Calculated properties

DFT-r2SCAN gives hexagonal ScO (scandium(II) oxide) (space group P63/m, hexagonal) a hull distance of 115 meV/atom, an atomisation energy per atom of 6.53 eV/atom, a density of states at the Fermi level of 0.15 per eV per atom, a band-structure Sommerfeld coefficient γ_band of 0.68 mJ/(mol K²) and a density of 3.09 g/cc.

r2SCAN+U predicts that monoclinic Ca2NiAtO6 (space group P21/c, monoclinic) has a hull distance of 18 meV/atom, a density of states at the Fermi level of 0.05 per eV per atom, a band-structure Sommerfeld coefficient γ_band of 1.2 mJ/(mol K²), a density of 5.90 g/cc and a formation energy per atom including spin-orbit coupling of -1.744 eV/atom.

r2SCAN+U predicts that Sr3FeGe2O9 (space group P-3m1) has a hull distance of 73 meV/atom, a density of states at the Fermi level of 0.19 per eV per atom, a band-structure Sommerfeld coefficient γ_band of 6.8 mJ/(mol K²) and a density of 5.99 g/cc.

r2SCAN+rVV10 predicts that La4GaTeSe2 (space group P2/m) has a hull distance of 50 meV/atom, an atomisation energy per atom of 5.23 eV/atom, a density of states at the Fermi level of 0.56 per eV per atom, a band-structure Sommerfeld coefficient γ_band of 10.48 mJ/(mol K²), a density of 6.22 g/cc and a formation energy per atom including spin-orbit coupling of -1.748 eV/atom.

r2SCAN+rVV10 predicts that Se60Ge30Ga10 glass (remark: a learned potential made the glass) has a S_vib at room temperature of 4.74 k_B per atom and a vibrational zero-point energy of 27.6 meV/atom.

r2SCAN+rVV10 predicts that rhombohedral TiSeS (space group R3m, rhombohedral) has a hull distance of 9 meV/atom, an atomisation energy per atom of 4.97 eV/atom, a density of states at the Fermi level of 0.13 per eV per atom, a band-structure Sommerfeld coefficient γ_band of 0.90 mJ/(mol K²) and a density of 4.12 g/cc.

DFT-r2SCAN predicts that orthorhombic La3Ni2Sn3 (space group Cmcm, orthorhombic) has a hull distance of 19 meV/atom, an atomisation energy per atom of 4.56 eV/atom, a density of states at the Fermi level of 0.42 per eV per atom, a band-structure Sommerfeld coefficient γ_band of 7.84 mJ/(mol K²), a density of 7.34 g/cc and a formation energy per atom including spin-orbit coupling of -0.704 eV/atom.

DFT-PBEsol gives Pt4Al3Sn5 (space group P-43m) a direction-averaged CLTE at room temperature of 10.39 ppm/°C, a mode-averaged Grüneisen parameter at room temperature of 1.912, a heat capacity at constant pressure (300 K) of 292.7 J/(mol K) and a standard entropy at 298.15 K of 442.4 J/(mol K).